r2SCAN meta-GGA predicts that cubic strontium hafnate (remark: doubtful) has a unit cell volume of 69.21 Å³ and a number of formula units Z of 1.